r²SCAN with independent particles and r²SCAN's gap, where absorption reaches 1 per μm predicts that cubic perovskite SrGeO₃ (remark: by direct transitions alone, 0.79 eV above the indirect gap) has a photon energy at α = 1 × 10⁴ cm⁻¹ of 1.74 eV.
r²SCAN+rVV10 with independent particles and HSE06's gap, where absorption reaches 1 per μm gives CaTiN₂ (space group No. 59) a photon energy at α = 1 × 10⁴ cm⁻¹ of 1.85 eV.
r²SCAN with independent particles and HSE06's gap, where absorption reaches 1 per μm gives Sc2O2S (space group P63/mmc) (gap: HSE06, wavelength: 589, thickness: 500) (remark: by direct transitions alone, 0.63 eV above the indirect gap) a photon energy at α = 1 × 10⁴ cm⁻¹ of 3.81 eV.
r²SCAN with independent particles and HSE06's gap, where absorption reaches 1 per μm predicts that CdTc₂O₆S₂ (space group No. 164) (remark: by direct transitions alone, 0.12 eV above the indirect gap) has a photon energy at α = 1 × 10⁴ cm⁻¹ of 2.74 eV.
r²SCAN+rVV10 with independent particles and HSE06's gap, where absorption reaches 1 per μm gives InTe (space group No. 160) a photon energy at α = 1 × 10⁴ cm⁻¹ of 1.27 eV.
r²SCAN with independent particles and HSE06's gap, where absorption reaches 1 per μm gives AlSnO(BO₃) (space group No. 62) (remark: 0.35 eV above the gap) a photon energy at α = 1 × 10⁴ cm⁻¹ of 4.01 eV.
r²SCAN+rVV10 with independent particles and HSE06's gap, where absorption reaches 1 per μm gives KCuTe (space group P63/mmc) a photon energy at α = 1 × 10⁴ cm⁻¹ of 1.77 eV.
r²SCAN+rVV10 with independent particles and HSE06's gap, where absorption reaches 1 per μm predicts that vacancy-ordered double perovskite Cs₂SnCl₆ (space group No. 225) has a photon energy at α = 1 × 10⁴ cm⁻¹ of 4.30 eV.
r²SCAN+rVV10 with independent particles and HSE06's gap, where absorption reaches 1 per μm predicts that ThCr2Si2-type BaCu₂S₂ has a photon energy at α = 1 × 10⁴ cm⁻¹ of 1.42 eV.
r²SCAN+rVV10 with independent particles and HSE06's gap, where absorption reaches 1 per μm predicts that PtRhSBr₅ (space group No. 2) (gap: HSE06, wavelength: 589, thickness: 500) (remark: by direct transitions alone, 0.17 eV above the indirect gap) has a photon energy at α = 1 × 10⁴ cm⁻¹ of 1.97 eV.
r²SCAN+rVV10 with independent particles and HSE06's gap, where absorption reaches 1 per μm gives Cd3W4Se8Br6 (space group P312) a photon energy at α = 1 × 10⁴ cm⁻¹ of 1.91 eV.
an independent-particle absorption spectrum (r²SCAN+D4, shifted to HSE06's gap) predicts that Nb₂O₂IBr₃ (space group No. 1) (remark: by direct transitions alone, 0.38 eV above the indirect gap) has a photon energy at α = 1 × 10⁴ cm⁻¹ of 2.18 eV.